{"compound": "AlSbSe", "space_group": "P21/m", "method": "LDA", "unit cell volume (6 atoms) [Å³]": 164.0}
{"compound": "CrCoO3", "space_group": "#161", "method": "r2SCAN", "unit cell volume (hexagonal axes) [Å³]": 271.5, "number of formula units Z": 6}
{"compound": "pyrite-type MgSe2", "space_group": "Pa-3", "method": "PET-OMat-S (machine-learned potential)", "unit cell volume (12 atoms) [Å³]": 277.0, "volume per atom [Å³]": 23.08}
{"compound": "AlBNSb", "space_group": "#187", "method": "PBE+D3(BJ)", "unit cell volume (Z = 1) [Å³]": 64.19}
{"compound": "Ag2ZnIn", "space_group": "Cmmm", "method": "PBEsol", "cell volume V (Z = 2) [Å³]": 139.3, "volume per atom [Å³]": 17.42}
{"compound": "Na2BeGeO4", "space_group": "#82", "method": "r2SCAN", "unit cell volume (16 atoms) [Å³]": 177.9}
{"compound": "P4S4", "space_group": "#14", "method": "r2SCAN+rVV10", "conventional cell volume (Z = 4) [Å³]": 737.3}
{"compound": "Ga4Ag3Ba", "space_group": "#123", "method": "PET-OMat-S (machine-learned potential)", "unit cell volume [Å³]": 182.8, "number of atoms in the cell": 8, "volume per atom [Å³]": 22.85}